F10Sn3Zr (Cmcm) by r2SCAN shifted to the HSE06 gap -> onset of direct absorption at 1 per μm 5.41 eV, calculated onset above band gap 0.28 eV, onset of direct absorption at 10 per μm 5.61 eV, direct absorption at 589 nm 0.00 per μm, efficiency of an ideal solar cell 0.5 μm thick by direct absorption 0.0 %
B2Ca3O6 (Pnnm) by r²SCAN -> mean Bader charge (Ca) 1.61 e, mean Bader charge (B) 2.40 e, mean Bader charge (O) -1.61 e
Sc2Cu3Au (P4mm) by r²SCAN -> shear modulus 46.0 GPa, Young's modulus 122 GPa, Poisson ratio 0.33, density 8.38 g/cm³, hydrostatic bulk modulus 116 GPa, universal anisotropy index 1.3
SSbY (I4/mmm) by r²SCAN -> colour CIELAB (L*) 67, colour CIELAB (a*) 3, colour CIELAB (b*) -4, colour CIELAB (C*) 5
AgIn3Sn2S8 (R3m), 119Sn Mössbauer spectrum by r²SCAN -> mean isomer shift against CaSnO3 or SnO2 2.49 mm/s
BeGeN2 (I-42d), N vacancy by r2SCAN with HSE06 band edges -> emission width at 300 K (hole capture at charge 0) 0.54 eV
Pd3Sn (110) [Pm-3m]/Ca3SiO (100) [Pnma] by r2SCAN+rVV10 with HSE06 band edges (remark: this method failed a lab check: a barrier's change between two metals on one substrate) -> electron barrier 0.789 eV, hole barrier -0.236 eV
double perovskite Ba2LuNbO6 by r²SCAN -> mean Bader charge (Ba) 1.59 e, mean Bader charge (Lu) 2.18 e, mean Bader charge (Nb) 2.86 e, mean Bader charge (O) -1.37 e
TiRhPtZn (I-4m2) by r²SCAN -> volume 14.3 Å³/atom
Li2BeSiS4 (I-4), at 300 K by r²SCAN -> lattice thermal conductivity (a) 15 W/(m K), lattice thermal conductivity (b) 15 W/(m K), lattice thermal conductivity (c) 17 W/(m K)
CrF12Ta2 (P-1) by r2SCAN+U+rVV10 -> electrons per atom (filled shells, Cr 3d) 4.2, band centre from the valence band top (filled shells, Cr 3d) -1.63 eV, electrons per atom (filled shells, Ta 5d) 2.0, band centre from the valence band top (filled shells, Ta 5d) -7.68 eV, electrons per atom (filled shells, F 2p) 5.5, band centre from the valence band top (filled shells, F 2p) -6.27 eV
CoGaRu2Sc4 (R-3m) by r²SCAN -> states at the Fermi level 0.53 per eV per atom
As2Au2CaSr (P-3m1) by G₀W₀@HSE06 with spin-orbit coupling -> inversion energy by G0W0 (negative if inverted) -0.85 eV, margin of the class by G0W0 0.09 eV, lasting inversion energy by G0W0 -0.09 eV
AsCuNa2S4 (Pc) by r2SCAN+rVV10 -> net moment 0.00 μB/atom
Ag2Cu2Te4Ti (I-42m), ε_biax = -0.75% in the (001) plane by PET-MAD-S 1.6 (machine-learned potential) -> volume 26.5 Å³/atom
LiPd2Zn (Fm-3m) by GGA-PBEsol -> volume 13.1 Å³/atom